Formula & Symmetry & Case & Functional & Remark & Result \\
\hline
Rh₄NbMg₃ & Pmmm, no. 47 & - & r²SCAN & - & average Mg Bader charge 1.59 e; average Nb Bader charge 1.34 e; average Rh Bader charge -1.53 e \\
SnAu₃CsSi₂Te₆ & P3, no. 143 & - & r²SCAN+rVV10 & - & net magnetization 0.0 μB/atom \\
Ti0.103Zr0.897S2 & P-3m1 & random alloy & r²SCAN+rVV10 & - & mixing enthalpy 7.0 meV/atom; enthalpic interaction parameter 0.229 eV per shared site; theoretical density 3.71 g/cm3; unit-cell volume increase over the Vegard value 0.1 % \\
Al₂C & P6₃/mmc, no. 194 & - & PBEsol & - & DOS near EF (about ±0.2 eV) 0.061 states/eV per atom \\
BiRbCs & R3m, no. 160 & - & r²SCAN+rVV10 & - & energy above the ground-state hull 23 meV/atom; cohesive energy 1.89 eV per atom; theoretical density 4.76 g/cm3; SOC-corrected formation energy -0.507 eV per atom \\
B-Ta2O5 & C2/c & Ir substituting for Ta, 1 in 8 & PBEsol & doubtful: the result may have an error that comes from the set-up or the analysis & maximum local spin moment 0.764 μB \\
Au₂Ni₂Y₅ & Cmce, no. 64 & - & r²SCAN & - & formation energy per atom -0.6 eV per atom \\
a-Si₀.₇₅Ca₀.₂₅OxNy (N/(N+O) = 0.51) & - & - & r²SCAN+rVV10 & a learned potential made the glass & average Born effective charge of Ca 2.42 e; average Born effective charge of N -2.26 e; average Born effective charge of O -1.94 e; average Born effective charge of Si 3.09 e \\
SnSi₇ & P3m1, no. 156 & -2.4% uniaxial strain along [1-100] & SCAN & - & DOS near EF (about ±0.2 eV) 0.061 states/eV per atom \\
WYAs₃ & P2₁/m, no. 11 & -1.5% biaxial strain in the (001) plane & MACE-MPA-0 (machine-learned potential) & - & mean atomic volume 30 Å³ per atom \\
Hf₅Ge₃ & P6₃/mcm, no. 193 & - & r²SCAN & without LO-TO splitting & highest optical phonon frequency at Γ 258 cm-1 \\
CdSb2O6 & P-31m & - & r²SCAN & - & Pugh's ductility index (B/G) 2.36; longitudinal speed of sound 5.57 km s⁻¹; vt 2.89 km s⁻¹; mean sound velocity vm 3.24 km s⁻¹; Debye temperature θD 412 K; minimum lattice thermal conductivity κ_min 1.2 W/m-K \\
BaCuFeCmO₅ & P4mm, no. 99 & - & HSE06 & - & calculated Eg^dir 3.03 eV \\
WVTa & P4/nmm, no. 129 & (102)-oriented surface & r²SCAN & - & vacuum work function 4.6 eV \\
Co2Te3O8 & C2/c & - & r²SCAN+U & - & electron band mass 2.60 mₑ \\
AgRhSc₃ & Cmcm, no. 63 & - & r²SCAN & - & electronic DOS at the Fermi energy 0.60 per eV per atom \\
GaIrTiCa & F-43m, no. 216 & - & PBEsol & - & electron band mass 0.96 mₑ \\
Ni₈SiP₂ & Immm, no. 71 & - & r²SCAN & - & electronic DOS at the Fermi energy 0.55 per eV per atom \\
Fe₅MnHf₆ & Immm, no. 71 & - & r²SCAN & - & electronic DOS at the Fermi energy 0.22 per eV per atom \\
InAg₇Mg₂Sb₂ & Cmmm, no. 65 & - & r²SCAN & - & In quadrupolar coupling constant CQ (absolute value) 34.6 MHz; In NQR frequency ν_NQR (highest line) 5.52 MHz; principal EFG component Vzz at the Sb site 18.0 ×10²¹ V/m²; quadrupole asymmetry parameter for antimony 0.31; Sb quadrupolar coupling constant CQ (absolute value) 236 MHz; Sb NQR frequency ν_NQR (highest line) 69.6 MHz \\
Ca2Ni3Sn & R-3m & - & r²SCAN & - & formation energy per atom -0.2 eV per atom \\
AlAgLa₆ & I4/mmm, no. 139 & - & r²SCAN & - & intensity reflection coefficient at 450 nm 67 %; intensity reflection coefficient at 550 nm 71 %; intensity reflection coefficient at 633 nm 70 %; intensity reflection coefficient at 650 nm 70 % \\
YVO4 & I41/amd & Mo on V's site & r²SCAN with HSE06 band edges & further charges may be stable & zero-phonon transition energy for hole capture by the q = 0 defect 3.51 eV; reorganisation energy λ for hole capture by a centre of charge 0 1.10 eV; average vibrational quantum for hole capture by a center of charge 0 79 meV; lower bound on the Huang–Rhys factor S for hole capture in charge state 0 13.9; classical energy barrier for hole capture by multiphonon emission at charge 0 1.31 eV; luminescence peak if a centre of charge 0 captures a hole radiatively 2.40 eV \\
Rb2CuMnSe4 & Fddd & - & HSE06 & - & calculated Eg^dir 0.40 eV \\